First-principles data

formula & space group & theory & bulk modulus K [GPa] \\
\hline
trigonal La2GeI2 & #164 & r2SCAN+rVV10 & 24 \\
triclinic AgTa2F12 & #2 & r2SCAN+rVV10 & 21 \\
tetragonal YPd5Al2 & #139 & r2SCAN & 148 \\
La2Pd6Sb & C2/m & r2SCAN & 116 \\